Computed values

Formula & Space group & Case & Functional & Result \\
\hline
RaCa₂As₂ & P3̄m1 & (112̄0) surface, slab thickness = 12.2 Å & r²SCAN & calculated direct band gap 1.330 eV \\
YAsS & Pnma & neutral vacant sulfur site, in the sulfur-rich limit & r²SCAN & defect formation enthalpy ΔHf 4.23 eV \\